Calculated properties

We ran r2SCAN on cubic LaCu13 (space group #226) (remark: metallic, and in good metals electrons carry most of the heat) and found that its Pugh ratio (K/G) is 3.11, its P-wave velocity V_P is 4.70 km/s, its transverse elastic wave velocity v_t is 2.23 km/s, its mean sound speed is 2.51 km/s, its Θ_D is 313 K and its κ_L,min is 0.90 W/mK.